Simulation summary

| Formula | Space group | Theory | Result |
|---|---|---|---|
| Na₅Mn₃O₈ | P1, No. 1 | r²SCAN+U | unit-cell volume 165.8 Å³; number of formula units Z 1 |
| PdPt₃In₄ | Im3̄m, No. 229 | CHGNet 0.3.0 (machine-learned potential) | unit-cell volume 290.6 Å³; number of formula units Z 2 |
| CaMgSi (calcium magnesium silicide) | F4̄3m, No. 216 | r2SCAN | unit-cell volume 305.8 Å³; number of formula units Z 4; volume per atom 25.48 Å³ |
| YCr | P4/nmm | r2SCAN | unit-cell volume (48 atoms) 1158 Å³ |
| Sr3In2O5F2 | I4/mmm | r2SCAN | unit-cell volume (24 atoms) 370.8 Å³ |
| In₃Al₂SbAs₄ | R3m, No. 160 | HSE06 | unit-cell volume (hexagonal axes, 30 atoms) 821.7 Å³; volume per atom 27.39 Å³ |
| HfZrTi2N2 | Pm | r2SCAN | unit-cell volume 84.14 Å³; number of formula units Z 1 |
| hexagonal tetraphosphorus decaoxide | R3c, No. 161 | r²SCAN+D4 | unit-cell volume (hexagonal axes) 1160 Å³; number of formula units Z 6; volume per atom 13.81 Å³ |